Calculated properties

Calculations on Pd3Zr(100) surface (I4/mmm) (t_film = 5.9 Å) with PBEsol+DMFT yield a linear specific heat coefficient γ of 5.456 mJ/(mol K²).
Calculations on amorphous Ti73Ta14Zn13 oxide with r2SCAN+rVV10 (remark: a learned potential made the glass) yield a phonon contribution to the entropy at 300 K of 2.19 k_B per atom and a vibrational zero-point energy of 72.7 meV/atom.